Simulation summary

When RuMg2O4 (P4122, No. 91) is calculated with r2SCAN and PBEsol+U, the largest thickness-shear coupling k² is 0.0 %, the max. e31,f (clamped film) is 0.02 C/m² and the maximum piezoelectric energy-harvesting figure of merit (FOM) is 0.01 GPa.

When RuZnSbO6 (P42nm, No. 102) is calculated with r2SCAN and HSE06, the largest thickness-shear coupling k² is 0.0 %, the max. e31,f (clamped film) is 0.08 C/m² and the maximum piezoelectric energy-harvesting figure of merit (FOM) is 0.04 GPa.

We ran r2SCAN+U and HSE06 on CoCuTeO6 (Pc, No. 7) and found that its largest thickness-shear coupling k² is 0.2 %, its max. e31,f (clamped film) is 0.28 C/m² and its maximum piezoelectric energy-harvesting figure of merit (FOM) is 0.7 GPa.

We ran r²SCAN on cristobalite SiO2 (P41212, No. 92) and found that its largest thickness-shear coupling k² is 0.0 %, its max. e31,f (clamped film) is 0.01 C/m² and its maximum piezoelectric energy-harvesting figure of merit (FOM) is 0 GPa.

We ran r2SCAN and HSE06 on Na3Eu(CO3)3 (Ama2) and found that its largest thickness-shear coupling k² is 2.1 %, its max. e31,f (clamped film) is 0.30 C/m² and its maximum piezoelectric energy-harvesting figure of merit (FOM) is 1.5 GPa.

When Ga2MgSiAs4 (I-42m, No. 121) is calculated with r²SCAN, the largest thickness-shear coupling k² is 0.1 %, the max. e31,f (clamped film) is 0.06 C/m² and the maximum piezoelectric energy-harvesting figure of merit (FOM) is 0 GPa.

We ran r2SCAN+rVV10 and r2SCAN on AgInGeS4 (I-4) and found that its largest thickness-shear coupling k² is 5.1 %, its max. e31,f (clamped film) is 0.35 C/m² and its maximum piezoelectric energy-harvesting figure of merit (FOM) is 1.6 GPa.

When Al5P3S3 (Pmm2, No. 25) is calculated with r²SCAN, the largest thickness-shear coupling k² is 2.4 %, the max. e31,f (clamped film) is 0.24 C/m² and the maximum piezoelectric energy-harvesting figure of merit (FOM) is 0.82 GPa.

When MgAl2SiN4 (I-42m) is calculated with r²SCAN, the largest thickness-shear coupling k² is 3.4 %, the max. e31,f (clamped film) is 0.83 C/m² and the maximum piezoelectric energy-harvesting figure of merit (FOM) is 8.9 GPa.

When VOF (P21, No. 4) is calculated with r2SCAN+U and HSE06, the largest thickness-shear coupling k² is 6.4 %, the max. e31,f (clamped film) is 0.82 C/m² and the maximum piezoelectric energy-harvesting figure of merit (FOM) is 5.7 GPa.

We ran r2SCAN+U and HSE06 on CoKP3O9 (P-6c2, No. 188) and found that its largest thickness-shear coupling k² is 0.1 %, its max. e31,f (clamped film) is 0.06 C/m² and its maximum piezoelectric energy-harvesting figure of merit (FOM) is 0.08 GPa.

We ran r2SCAN+rVV10 and r2SCAN on chalcopyrite LiGaTe2 (I-42d) and found that its largest thickness-shear coupling k² is 0.0 %, its max. e31,f (clamped film) is 0.02 C/m² and its maximum piezoelectric energy-harvesting figure of merit (FOM) is 0.01 GPa.

We ran r²SCAN on BaSr3Zr4O12 (Pm) and found that its largest thickness-shear coupling k² is 0.3 %, its max. e31,f (clamped film) is 0.43 C/m² and its maximum piezoelectric energy-harvesting figure of merit (FOM) is 0.48 GPa.